Simulation summary

Formula, Space group, System, Method, Remark, Result
tetragonal Pb4SnS3Se2, I4/mmm, -, AM05, -, heat of formation -0.47 eV atom⁻¹
cubic barium lanthanum oxide (BaLa2O4), Fd-3m, -, DFT-r2SCAN, -, bulk elastic modulus 93 GPa
monoclinic silver mercury indium sulfide (AgHg2InS4), Cm, -, DFT-HSE06, -, theoretical smallest direct gap 0.69 eV
tetragonal K5AgO2Se, P4/mmm, -, DFT-HSE06, -, theoretical VBM–CBM gap 2.83 eV
amorphous SiO2/largely crystalline HfO2 with an oxide layer of 75% Yb and 25% Be, -, -, DFT-r2SCAN, a learned potential made the glass, Vth change -0.310 V; Δt (thickness added to the stack) 2.126 Å; excess energy per cation over the crystalline oxide 0.212 eV
tetragonal Cs4TlSbCl12 (110), I4_1/amd, "terminated by half a layer of Cl over 2 Cl, 2 Cs, TlSbCl4, 2 Cs, 2 Cl and 4 Cl", r2SCAN+rVV10, -, surface energy σ 0.21 J/m^2
CuPd(110) coating on BeO(11−20), -, -, r2SCAN+rVV10 with HSE06 band edges, -, Schottky barrier to the conduction band 5.35 eV
triclinic C8H20N6NiS2, P-1, -, r2SCAN+rVV10, -, convex hull distance ΔE_hull 200 meV atom⁻¹; E_coh 4.10 eV atom⁻¹; theoretical density 1.66 g/cm3
rhombohedral calcium ruthenium oxide (Ca4RuO6), R-3c, 600 K, DFT-r2SCAN, -, size of cubic forces relative to harmonic forces in per cent for classical thermal motion 21; 4ph percentage of the scattering rate of heat-carrying modes 12; percentage of lattice thermal conductivity from wave-like tunnelling 28
cubic ScRu2 intermetallic, Fd-3m, -, DFT-r2SCAN, -, single-crystal elastic constant C11 230 GPa; single-crystal elastic constant C12 187 GPa; single-crystal elastic constant C44 70.9 GPa
monoclinic PtGeSe4, C2/m, electrons in the conduction band, HSE06 + spin-orbit coupling, -, thermoelectric power at 300 K and a carrier density of 1e+18 cm⁻³ -545 μV/K; thermoelectric power at 300 K and a carrier density of 1e+19 cm⁻³ -349 μV/K; thermoelectric power at 300 K and a carrier density of 1e+20 cm⁻³ -173 μV/K; thermoelectric power at 300 K and a carrier density of 1e+21 cm⁻³ -80 μV/K
monoclinic zirconium iridium phosphide (ZrIrP), P2_1/m, -, DFT-r2SCAN, -, average interband dielectric loss factor ε″ over the 800–2500 nm band 22
monoclinic zinc nickel scandium oxide (ZnNiScO4), C2/c, 300 K, r2SCAN+U, -, intragrain lattice thermal conductivity along a for a grain size of 100 nm 8.4 W/m-K; intragrain lattice thermal conductivity along b for a grain size of 100 nm 7.3 W/m-K; phonon thermal conductivity in the c direction inside one 100 nm grain 6.5 W/m-K
tetragonal Co2WGa intermetallic, P4/mmm, -, r2SCAN + spin-orbit coupling, -, MAE per unit volume 0.43 MJ/m³; E_MAE 0.067 meV per magnetic atom
tetragonal MoSiO5, P4/mnc, -, r2SCAN+rVV10, -, magnetic moment 0.00 Bohr magnetons per atom
Fm-3m CaSe(100) on R-3m KHoS2(10-14), -, -, r2SCAN+rVV10, -, interfacial work of separation 1.05 J/m^2; shortest distance across the interface 2.82 Å; interface dipole Δ 0.276 eV
Sr2ZnBiN, P21/m, at 300 K, r2SCAN+rVV10, -, phonon frequency below which 50% of the heat is carried 35 cm⁻¹; phonon frequency below which 90% of the heat is carried 90 cm⁻¹
orthorhombic barium titanium oxide (Ba4Ti3O10), Fmm2, -, DFT-r2SCAN, -, modulus of rigidity 56 GPa; E 143 GPa
TlBi7O8Cl8, P4mm, -, HSE06+D3, -, heat of formation -1.26 eV atom⁻¹
cubic Cu4InSn intermetallic, F-43m, -, DFT-r2SCAN, -, modulus of rigidity 41.2 GPa; E 110 GPa; Poisson's ratio ν 0.34; theoretical density 9.02 g/cm3; B 113 GPa; universal anisotropy index (5G_V/GR + KV/KR − 6) 0.62
rhombohedral TeO3(01-12)/tetragonal ZrO2(001) junction, -, -, r2SCAN+rVV10 with HSE06 band edges, -, VBO (film relative to the substrate) -0.66 eV; CBO (film relative to the substrate) -3.20 eV
GaAl3As4, P-43m, +1.5% biaxial strain in the (001) plane, DFT-PBEsol, -, lowest zone-center optical phonon frequency (negative if imaginary) 81.30 cm⁻¹; average κL at 300 K 38.01 W/m-K; lattice thermal conductivity perpendicular to the c axis at 300 K 38.38 W/m-K; c-axis κ_lat at 300 K 37.27 W/m-K; average κL at 300 K (isotopically pure) 38.38 W/m-K
orthorhombic BaBr2(100) covered by tetragonal PbF4(001), -, -, r2SCAN+rVV10, -, interfacial work of separation 0.79 J/m^2; shortest distance across the interface 2.51 Å
Rb3K3TeS2Se3, R3, -, DFT-PBEsol, -, volume 35.6 A^3/atom
PbS, Pnma, holes, HSE06 + spin-orbit coupling, -, thermoelectric power at 900 K and a carrier density of 1e+18 cm⁻³ 670 μV/K; thermoelectric power at 900 K and a carrier density of 1e+19 cm⁻³ 474 μV/K; thermoelectric power at 900 K and a carrier density of 1e+20 cm⁻³ 286 μV/K; thermoelectric power at 900 K and a carrier density of 1e+21 cm⁻³ 142 μV/K
W3MoSe3Te5, P3m1, "Bi substituting for W (next to 6 Se), 1 in 9", DFT-r2SCAN, doubtful: it includes the strain energy of another functional's geometry, substitution energy 2.75 eV
hexagonal Ti4ZnGeN2, P-6m2, -, DFT-r2SCAN, -, mean atoms-in-molecules (AIM) charge on Ti 1.46 e; mean atoms-in-molecules (AIM) charge on Zn -0.95 e; mean atoms-in-molecules (AIM) charge on Ge -1.08 e; mean atoms-in-molecules (AIM) charge on N -1.91 e
cubic Hf2TcIr intermetallic, Fm-3m, -, DFT-r2SCAN, -, mean Bader basin volume V_Bader of Hf 12.5 Å^3; mean Bader basin volume V_Bader of Tc 19.7 Å^3; mean Bader basin volume V_Bader of Ir 23.8 Å^3
monoclinic Y2CoZn intermetallic, P2_1/m, -, DFT-r2SCAN, -, heat of formation -0.17 eV atom⁻¹
Tl3V5O14, P31m, holes, HSE06 + spin-orbit coupling, -, thermoelectric power at 300 K and a carrier density of 1e+18 cm⁻³ 689 μV/K; thermoelectric power at 300 K and a carrier density of 1e+19 cm⁻³ 491 μV/K; thermoelectric power at 300 K and a carrier density of 1e+20 cm⁻³ 294 μV/K; thermoelectric power at 300 K and a carrier density of 1e+21 cm⁻³ 104 μV/K
cubic TaPt intermetallic, Pm-3m, at the lattice parameters of TaCo, MACE-MPA-0 (machine-learned potential), -, stiffness matrix element C11 288.9 GPa; stiffness matrix element C12 570.4 GPa; stiffness matrix element C44 183.2 GPa
rhombohedral yttrium ruthenium oxide (Y6RuO12), R-3, "(10-11) slab, terminated by O over YO", DFT-r2SCAN, -, outward relaxation of surface O atoms relative to the slab center 0.06 Å